First-principles data

Within r²SCAN+rVV10, triclinic C16H13N3O6S (P-1) is found to have a field gradient Vzz (S) of 6.00 ×10²¹ V/m², a field gradient's asymmetry (S) of 0.18, a quadrupole coupling size (S) of 10.1 MHz and a highest NQR line (S) of 5.06 MHz.
Within r²SCAN, monoclinic BaLa2IrO6(O2) (P2/m) is found to have a field gradient Vzz (Ba) of 5.00 ×10²¹ V/m², a field gradient's asymmetry (Ba) of 0.45, a quadrupole coupling size (Ba) of 28.5 MHz, a highest NQR line (Ba) of 14.7 MHz, a field gradient Vzz (La) of -7.38 ×10²¹ V/m² and a field gradient's asymmetry (La) of 0.56.
Within r²SCAN+rVV10, trigonal TaNb2Se2S4 (P3m1) is found to have a field gradient Vzz (Ta) of -18.2 ×10²¹ V/m², a field gradient's asymmetry (Ta) of 0.00, a quadrupole coupling size (Ta) of 1396 MHz and a highest NQR line (Ta) of 299 MHz.
Within r²SCAN+rVV10, rhombohedral Tl3In4GaI8 (R-3m) is found to have a field gradient Vzz (Tl) of 0.93 ×10²¹ V/m², a field gradient's asymmetry (Tl) of 0.79, a field gradient Vzz (Ga) of -0.054 ×10²¹ V/m², a field gradient's asymmetry (Ga) of 0.00, a quadrupole coupling size (Ga) of 0.222 MHz and a highest NQR line (Ga) of 0.111 MHz.
Within r²SCAN+rVV10, monoclinic TiSn2Se6 (C2/m) is found to have a field gradient Vzz (Ti) of -1.20 ×10²¹ V/m², a field gradient's asymmetry (Ti) of 0.45, a quadrupole coupling size (Ti) of 7.15 MHz, a highest NQR line (Ti) of 1.50 MHz, a field gradient Vzz (Sn) of 3.70 ×10²¹ V/m² and a field gradient's asymmetry (Sn) of 0.19.
monoclinic Pt(NH3)2(OH)2Cl2 (P21/m) was studied in r²SCAN+rVV10, where its field gradient Vzz (N) equals 0.97 ×10²¹ V/m², its field gradient's asymmetry (N) equals 0.93, its quadrupole coupling size (N) equals 0.480 MHz and its highest NQR line (N) equals 0.471 MHz.
Within r²SCAN, rhombohedral SrLa2Ag2Al7 (R-3m) is found to have a field gradient Vzz (Sr) of 3.63 ×10²¹ V/m², a field gradient's asymmetry (Sr) of 0.00, a quadrupole coupling size (Sr) of 26.8 MHz, a highest NQR line (Sr) of 4.46 MHz, a field gradient Vzz (La) of -0.79 ×10²¹ V/m² and a field gradient's asymmetry (La) of 0.00.
Within r²SCAN, trigonal PbAl2Ti2O8 (P-3) is found to have a field gradient Vzz (Ti) of -1.94 ×10²¹ V/m², a field gradient's asymmetry (Ti) of 0.00, a quadrupole coupling size (Ti) of 11.6 MHz and a highest NQR line (Ti) of 2.49 MHz.